Simulation summary

Within DFT (r2SCAN), La₂Cu₂O₅ (Pbam) is found to have a magnetic moment per atom of 0.00 μ_B/atom.